DFT results

| Compound | Space group | Case | Method | Remark | Polaron stabilization energy [eV] |
|---|---|---|---|---|---|
| SrMg₃TiN₄ | I4₁/a | electron self-trapping | DFT-r2SCAN | no self-trapped carrier was found | 0.00 |